We ran GGA-PBEsol on Cd4Be2S3Se3 (P3m1) and found that its volume of the unit cell (12 atoms) is 270.3 Å³.

We ran PET-OMAD-S (machine-learned potential) on cubic MoV2 (Fd-3m) and found that its volume of the conventional unit cell (24 atoms) is 330.6 Å³ and its volume per atom is 13.78 Å³.